With r²SCAN+rVV10, we obtain for aluminum(110) on InGaP2(112) [zincblende (110)] a minimum interfacial distance of 2.36 angstrom and an interface dipole of -0.602 eV. With r²SCAN+rVV10, we obtain for Fm-3m Cu(111) on R-3m RbErS2(0001) a minimum interfacial distance of 3.33 angstrom and an interface dipole of 3.00 eV. With r²SCAN+rVV10, we obtain for titanium digermanide (010) on strontium sulfide (100) a minimum interfacial distance of 2.57 angstrom and an interface dipole of 1.90 eV. Calculations on lanthanum monoselenide (100) on magnesium germanium arsenide (001) with r²SCAN+rVV10 yield a minimum interfacial distance of 2.91 angstrom and an interface dipole of -2.75 eV. Calculations on nickel diantimonide (010) on calcium scandate (001) with r²SCAN+rVV10 yield a minimum interfacial distance of 2.05 angstrom and an interface dipole of 0.89 eV. With r²SCAN+rVV10, we obtain for Zr2Se(010) on zirconium diselenide (0001) a minimum interfacial distance of 2.65 angstrom and an interface dipole of -1.60 eV. With r²SCAN+rVV10, we obtain for P3121 GeO2(01-11) on P3121 GaPO4(10-12), fit 3 a minimum interfacial distance of 1.78 angstrom. With r²SCAN+rVV10, we obtain for TiAlN2(001) [rock salt (100)] on SrSi6N8(100) a minimum interfacial distance of 1.76 angstrom and an interface dipole of -2.04 eV. Calculations on LiZn(111) on polar orthorhombic zirconia(100) with r²SCAN+rVV10 yield a minimum interfacial distance of 1.77 angstrom and an interface dipole of -1.01 eV. Calculations on Ni3Ge(110) on potassium hexachlorostannate (110) with r²SCAN+rVV10 yield a minimum interfacial distance of 2.22 angstrom and an interface dipole of -0.0812 eV. Calculations on tantalum disilicide (10-10) on ruthenium diantimonide (010) with r²SCAN+rVV10 yield a minimum interfacial distance of 2.48 angstrom and an interface dipole of -0.787 eV. Calculations on niobium diboride (10-11) on copper gallium telluride (110) with r²SCAN+rVV10 yield a minimum interfacial distance of 2.12 angstrom and an interface dipole of -0.12 eV.